Crystal & Symmetry & Method & Remark & Net magnetic moment [μB per formula unit] \\
\hline
gadolinium oxide fluoride & R$\bar{3}$m & PBE & other calculations of this phase find no net moment & 7.00 \\
MgCoMn$_{4}$O$_{8}$ & F222 & PBE+U & another spin order may be lower & 3.00 \\
FeSi-type chromium monosilicide & - & revTPSS & - & 0.6 \\
Ca$_{10}$AgO$_{2}$(PO$_{4}$)$_{6}$ & P$\bar{3}$ & r2SCAN & - & 0.00 \\
TlI5 & Immm & r²SCAN+rVV10 & - & 0.00 \\
MgBeGe & P4/nmm & r2SCAN & - & 0.00 \\
Zr$_{2}$Co$_{3}$Ga & P6$_{3}$/mmc & r2SCAN & - & 0.00 \\
BaNbO3 & P23 & r2SCAN & the magnetic order is undecided & 0.17 \\
FePtPd$_{6}$ & P4/mmm & PBEsol & - & 4.95 \\
ScZn$_{3}$ & P6$_{3}$/mmc & r²SCAN+rVV10 & - & 0.00 \\
LiFeF3 & Cmc21 & r2SCAN & - & 0.00 \\
Li$_{2}$SiP$_{2}$ & Cc & HSE06 & - & 0.00 \\